Within r²SCAN, CsAg3Se2 in P-3m1, #164 is found to have a unit cell volume (Z = 1) of 203.4 Å³ and a volume per atom of 33.90 Å³.